First-principles data

## Sc2S3 [Fddd], at 300 K
DFT-r2SCAN results
lattice thermal conductivity along the a axis: 5.3 W m-1 K-1
phonon thermal conductivity along b: 5.2 W m-1 K-1
c-axis phonon thermal conductivity k_ph: 5.0 W m-1 K-1

## double perovskite YbSr2SbO6, at 600 K
DFT-r2SCAN results
lattice thermal conductivity: 2.0 W m-1 K-1
lattice contribution to thermal conductivity in the isotopically pure limit: 2.0 W m-1 K-1
lattice thermal conductivity κ_L for 100 nm grains: 1.7 W m-1 K-1
lattice contribution to the thermal diffusivity: 0.69 mm²/s
constant-volume heat capacity: 2.83 MJ/(m³ K)
heat-capacity-weighted anharmonic linewidth (% of frequency): 5.7

## PdPtS2 [Pmmm], at 300 K
DFT-r2SCAN results
lattice thermal conductivity: 52 W m-1 K-1
lattice contribution to thermal conductivity in the isotopically pure limit: 57 W m-1 K-1
lattice thermal conductivity κ_L for 100 nm grains: 21 W m-1 K-1
lattice contribution to the thermal diffusivity: 27 mm²/s
constant-volume heat capacity: 1.93 MJ/(m³ K)
heat-capacity-weighted anharmonic linewidth (% of frequency): 0.29

## DyNbO4 [C2/c], at 300 K
DFT-r2SCAN results
lattice thermal conductivity: 5.0 W m-1 K-1
lattice contribution to thermal conductivity in the isotopically pure limit: 5.0 W m-1 K-1
lattice thermal conductivity κ_L for 100 nm grains: 3.7 W m-1 K-1
lattice contribution to the thermal diffusivity: 1.9 mm²/s
constant-volume heat capacity: 2.57 MJ/(m³ K)
heat-capacity-weighted anharmonic linewidth (% of frequency): 2.4

## MgSr3Si2O8 [C2/c], at 300 K
DFT-r2SCAN results
lattice thermal conductivity along the a axis: 2.1 W m-1 K-1
phonon thermal conductivity along b: 1.8 W m-1 K-1
c-axis phonon thermal conductivity k_ph: 2.0 W m-1 K-1

## Y4Te2SeS4 [C2/m], at 300 K
r2SCAN+rVV10 results
lattice thermal conductivity: 3.0 W m-1 K-1
lattice contribution to thermal conductivity in the isotopically pure limit: 3.0 W m-1 K-1
lattice thermal conductivity κ_L for 100 nm grains: 2.1 W m-1 K-1
lattice contribution to the thermal diffusivity: 2.0 mm²/s
constant-volume heat capacity: 1.46 MJ/(m³ K)
heat-capacity-weighted anharmonic linewidth (% of frequency): 1.7

## SrY2S4 [Pnma], at 300 K
DFT-r2SCAN results
lattice thermal conductivity along the a axis: 1.5 W m-1 K-1
phonon thermal conductivity along b: 3.9 W m-1 K-1
c-axis phonon thermal conductivity k_ph: 2.1 W m-1 K-1

## Sr2HfSnO6 [P21/c], at 300 K
DFT-r2SCAN results
lattice thermal conductivity along the a axis: 4.5 W m-1 K-1
phonon thermal conductivity along b: 4.8 W m-1 K-1
c-axis phonon thermal conductivity k_ph: 4.7 W m-1 K-1

## AgAsTeO6 [P-31c], at 600 K
DFT-r2SCAN results
lattice thermal conductivity: 2.2 W m-1 K-1
lattice contribution to thermal conductivity in the isotopically pure limit: 2.2 W m-1 K-1
lattice thermal conductivity κ_L for 100 nm grains: 2.1 W m-1 K-1
lattice contribution to the thermal diffusivity: 0.76 mm²/s
constant-volume heat capacity: 2.94 MJ/(m³ K)
heat-capacity-weighted anharmonic linewidth (% of frequency): 3.5

## MoMg3O6 [R-3], at 300 K
DFT-r2SCAN results
lattice thermal conductivity: 3.3 W m-1 K-1
lattice contribution to thermal conductivity in the isotopically pure limit: 3.3 W m-1 K-1
lattice thermal conductivity κ_L for 100 nm grains: 2.7 W m-1 K-1
lattice contribution to the thermal diffusivity: 1.1 mm²/s
constant-volume heat capacity: 2.86 MJ/(m³ K)
heat-capacity-weighted anharmonic linewidth (% of frequency): 4.8

## CoSiF6 [R-3], at 600 K
r2SCAN+U results
lattice thermal conductivity along the a axis: 2.7 W m-1 K-1
phonon thermal conductivity along b: 2.7 W m-1 K-1
c-axis phonon thermal conductivity k_ph: 3.5 W m-1 K-1

## VHfO4 [C2/m], at 600 K
r2SCAN+U results
lattice thermal conductivity: 3.7 W m-1 K-1
lattice contribution to thermal conductivity in the isotopically pure limit: 3.7 W m-1 K-1
lattice thermal conductivity κ_L for 100 nm grains: 2.9 W m-1 K-1
lattice contribution to the thermal diffusivity: 1.3 mm²/s
constant-volume heat capacity: 2.93 MJ/(m³ K)
heat-capacity-weighted anharmonic linewidth (% of frequency): 5.2

## BaGd2Te4 [Pnma], at 300 K
r2SCAN+rVV10 results
lattice thermal conductivity: 1.5 W m-1 K-1
lattice contribution to thermal conductivity in the isotopically pure limit: 1.5 W m-1 K-1
lattice thermal conductivity κ_L for 100 nm grains: 1.1 W m-1 K-1
lattice contribution to the thermal diffusivity: 1.3 mm²/s
constant-volume heat capacity: 1.13 MJ/(m³ K)
heat-capacity-weighted anharmonic linewidth (% of frequency): 1.3

## O1-NiO2 [P-3m1], at 600 K
r2SCAN+U+rVV10 results
lattice thermal conductivity along the a axis: 180 W m-1 K-1
phonon thermal conductivity along b: 180 W m-1 K-1
c-axis phonon thermal conductivity k_ph: 2.7 W m-1 K-1

## double perovskite ErBa2SbO6, at 600 K
DFT-r2SCAN results
lattice thermal conductivity: 2.5 W m-1 K-1
lattice contribution to thermal conductivity in the isotopically pure limit: 2.5 W m-1 K-1
lattice thermal conductivity κ_L for 100 nm grains: 2.2 W m-1 K-1
lattice contribution to the thermal diffusivity: 0.96 mm²/s
constant-volume heat capacity: 2.65 MJ/(m³ K)
heat-capacity-weighted anharmonic linewidth (% of frequency): 4.8

## GaMgAgSe3 [Cm], at 300 K
r2SCAN+rVV10 results
lattice thermal conductivity: 1.5 W m-1 K-1
lattice contribution to thermal conductivity in the isotopically pure limit: 1.6 W m-1 K-1
lattice thermal conductivity κ_L for 100 nm grains: 1.1 W m-1 K-1
lattice contribution to the thermal diffusivity: 0.99 mm²/s
constant-volume heat capacity: 1.55 MJ/(m³ K)
heat-capacity-weighted anharmonic linewidth (% of frequency): 3.5

## CuO2F [C222_1], at 300 K
r2SCAN+rVV10 results
lattice thermal conductivity: 9.3 W m-1 K-1
lattice contribution to thermal conductivity in the isotopically pure limit: 9.4 W m-1 K-1
lattice thermal conductivity κ_L for 100 nm grains: 7.0 W m-1 K-1
lattice contribution to the thermal diffusivity: 3.0 mm²/s
constant-volume heat capacity: 3.07 MJ/(m³ K)
heat-capacity-weighted anharmonic linewidth (% of frequency): 1.7

## TiPb3O5 [P2_1], at 300 K
DFT-r2SCAN results
lattice thermal conductivity: 1.1 W m-1 K-1
lattice contribution to thermal conductivity in the isotopically pure limit: 1.1 W m-1 K-1
lattice thermal conductivity κ_L for 100 nm grains: 0.91 W m-1 K-1
lattice contribution to the thermal diffusivity: 0.56 mm²/s
constant-volume heat capacity: 1.92 MJ/(m³ K)
heat-capacity-weighted anharmonic linewidth (% of frequency): 5.8

## Al(SeO4)F [C2/c], at 300 K
DFT-r2SCAN results
lattice thermal conductivity: 6.6 W m-1 K-1
lattice contribution to thermal conductivity in the isotopically pure limit: 6.6 W m-1 K-1
lattice thermal conductivity κ_L for 100 nm grains: 5.1 W m-1 K-1
lattice contribution to the thermal diffusivity: 2.7 mm²/s
constant-volume heat capacity: 2.39 MJ/(m³ K)
heat-capacity-weighted anharmonic linewidth (% of frequency): 1.8

## AlSrSiN3 [P2_1], at 600 K
DFT-r2SCAN results
lattice thermal conductivity along the a axis: 9.0 W m-1 K-1
phonon thermal conductivity along b: 8.8 W m-1 K-1
c-axis phonon thermal conductivity k_ph: 8.5 W m-1 K-1

## AlGaS3 [Cmc2_1], at 300 K
r2SCAN+rVV10 results
lattice thermal conductivity: 8.6 W m-1 K-1
lattice contribution to thermal conductivity in the isotopically pure limit: 8.7 W m-1 K-1
lattice thermal conductivity κ_L for 100 nm grains: 5.1 W m-1 K-1
lattice contribution to the thermal diffusivity: 4.7 mm²/s
constant-volume heat capacity: 1.84 MJ/(m³ K)
heat-capacity-weighted anharmonic linewidth (% of frequency): 1.7

## Zr2HfCa3N6 [C2/m], at 300 K
DFT-r2SCAN results
lattice thermal conductivity: 8.3 W m-1 K-1
lattice contribution to thermal conductivity in the isotopically pure limit: 8.4 W m-1 K-1
lattice thermal conductivity κ_L for 100 nm grains: 5.7 W m-1 K-1
lattice contribution to the thermal diffusivity: 3.3 mm²/s
constant-volume heat capacity: 2.50 MJ/(m³ K)
heat-capacity-weighted anharmonic linewidth (% of frequency): 2.3

## L12 Co3V, at 300 K
DFT-r2SCAN results
remark: metallic, and in good metals electrons carry most of the heat; the lattice part leaves out scattering by electrons, so may be too high
lattice thermal conductivity: 55 W m-1 K-1
lattice contribution to thermal conductivity in the isotopically pure limit: 55 W m-1 K-1
lattice thermal conductivity κ_L for 100 nm grains: 38 W m-1 K-1
lattice contribution to the thermal diffusivity: 16 mm²/s
constant-volume heat capacity: 3.51 MJ/(m³ K)
heat-capacity-weighted anharmonic linewidth (% of frequency): 0.31

## NbBaO2N [P4mm], at 600 K
DFT-r2SCAN results
lattice thermal conductivity along the a axis: 5.6 W m-1 K-1
phonon thermal conductivity along b: 5.6 W m-1 K-1
c-axis phonon thermal conductivity k_ph: 4.0 W m-1 K-1

## α-Sr3P2O8 [R-3m], at 300 K
DFT-r2SCAN results
c-axis phonon thermal conductivity k_ph: 2.0 W m-1 K-1

## CdS2O7 [P2_1/c], at 300 K
DFT-r2SCAN results
phonon thermal conductivity along b: 0.83 W m-1 K-1

## CoI2O6 [P2_1], at 600 K
DFT-r2SCAN results
lattice thermal conductivity along the a axis: 1.5 W m-1 K-1
phonon thermal conductivity along b: 0.86 W m-1 K-1
c-axis phonon thermal conductivity k_ph: 1.5 W m-1 K-1

## PdZnSrF6 [P312], at 300 K
DFT-r2SCAN results
lattice thermal conductivity: 2.8 W m-1 K-1
lattice contribution to thermal conductivity in the isotopically pure limit: 2.8 W m-1 K-1
lattice thermal conductivity κ_L for 100 nm grains: 2.2 W m-1 K-1
lattice contribution to the thermal diffusivity: 1.2 mm²/s
constant-volume heat capacity: 2.44 MJ/(m³ K)
heat-capacity-weighted anharmonic linewidth (% of frequency): 3.5

## Y2MoO6 [C2/c], at 300 K
DFT-r2SCAN results
lattice thermal conductivity: 3.0 W m-1 K-1
lattice contribution to thermal conductivity in the isotopically pure limit: 3.0 W m-1 K-1
lattice thermal conductivity κ_L for 100 nm grains: 2.5 W m-1 K-1
lattice contribution to the thermal diffusivity: 1.2 mm²/s
constant-volume heat capacity: 2.48 MJ/(m³ K)
heat-capacity-weighted anharmonic linewidth (% of frequency): 2.4

## HgCu2SiSe4 [I-42m], at 300 K
DFT-r2SCAN results
lattice thermal conductivity along the a axis: 1.5 W m-1 K-1
phonon thermal conductivity along b: 1.5 W m-1 K-1
c-axis phonon thermal conductivity k_ph: 1.1 W m-1 K-1

## ordered Na0.5Li0.5AlTe2 [I-4], at 300 K
r2SCAN+rVV10 results
lattice thermal conductivity: 1.6 W m-1 K-1
lattice contribution to thermal conductivity in the isotopically pure limit: 1.6 W m-1 K-1
lattice thermal conductivity κ_L for 100 nm grains: 1.1 W m-1 K-1
lattice contribution to the thermal diffusivity: 1.3 mm²/s
constant-volume heat capacity: 1.21 MJ/(m³ K)
heat-capacity-weighted anharmonic linewidth (% of frequency): 3.7

## dorallcharite (TlFe3S2O14H6), at 300 K
r2SCAN+U results
lattice thermal conductivity: 1.7 W m-1 K-1
lattice contribution to thermal conductivity in the isotopically pure limit: 1.7 W m-1 K-1
lattice thermal conductivity κ_L for 100 nm grains: 1.5 W m-1 K-1
lattice contribution to the thermal diffusivity: 0.73 mm²/s
constant-volume heat capacity: 2.38 MJ/(m³ K)
heat-capacity-weighted anharmonic linewidth (% of frequency): 7.5